DFT results

- hexagonal LaTh<sub>2</sub>(0001) surface (P6/mmm, no. 191): GGA-PBE surface formation energy 0.98 J/m2
- tetragonal BaSm<sub>2</sub>PdO<sub>5</sub>(101) surface (P4/mbm, no. 127): r²SCAN surface formation energy 1.32 J/m2
- beta-silicon nitride(0001) surface, t<sub>film</sub> = 7.3 Å: LDA (remark: doubtful: it includes the strain energy of another functional's geometry) surface formation energy 3.11 J/m2; vs experiment: Si3N4 (phase not stated): mean surface energy 1.8 J/m² (powder, clean, not oxidised)
- α-magnesium hydride(100) surface: r²SCAN surface formation energy 0.65 J/m2